When orthorhombic Ga5As2Sb3 (Imm2, orthorhombic) is calculated with PBEsol, the unit cell volume is 521.6 Å³ and the number of formula units Z is 2.
We ran r2SCAN+U on tetragonal CoMnTeO6 (P4_2nm, tetragonal) and found that its unit cell volume (Z = 2) is 187.4 Å³.
When tetragonal Rb4HfO4 (I-42m, tetragonal) is calculated with SevenNet-0+D3(BJ) (machine-learned potential), the unit cell volume (18 atoms) is 523.3 Å³ and the volume per atom is 29.07 Å³.
We ran r2SCAN on monoclinic EuGaBS4 (P2, monoclinic) and found that its unit cell volume is 144.5 Å³ and its number of atoms in the cell is 7.
We ran PBEsol on tetragonal CaTc2Si2 (I4/mmm, tetragonal) and found that its unit cell volume (10 atoms) is 169.4 Å³ and its volume per atom is 16.94 Å³.
We ran optB86b-vdW on tetragonal Y2ScInN4 (P4/mmm, tetragonal) and found that its unit cell volume (8 atoms) is 107.4 Å³ and its volume per atom is 13.43 Å³.
We ran r2SCAN+D3(BJ) on monoclinic HfZr2S4Se2 (Cm, monoclinic) and found that its unit cell volume is 424.8 Å³, its number of formula units Z is 2 and its volume per atom is 23.60 Å³.
We ran r2SCAN+rVV10 on orthorhombic Na2Si2S5 (Cmcm, orthorhombic) and found that its unit cell volume (72 atoms) is 1640 Å³ and its volume per atom is 22.78 Å³.
When orthorhombic WCoPt (Imm2, orthorhombic) is calculated with r2SCAN, the unit cell volume (6 atoms) is 81.84 Å³.
We ran r2SCAN on tetragonal Ti2Fe2Ir2GaAl (P-4m2, tetragonal) and found that its unit cell volume is 105.4 Å³, its number of formula units Z is 1 and its volume per atom is 13.17 Å³.
We ran r2SCAN on tetragonal Tl4HgI4Br2 (P4/mnc, tetragonal) and found that its unit cell volume is 811.4 Å³ and its number of formula units Z is 2.
When rhombohedral Ge2Te3 (R-3m, rhombohedral) is calculated with rev-vdW-DF2, the unit cell volume (hexagonal axes) is 408.8 Å³ and the number of formula units Z is 3.